Simulation summary

According to r2SCAN with the gap of HSE06, with independent particles, barium hexatitanate (BaTi₆O₁₃) (P-1) has a maximum principal long-wavelength index of refraction of 2.30 and an E0 (Wemple-DiDomenico model) of 7.4 eV.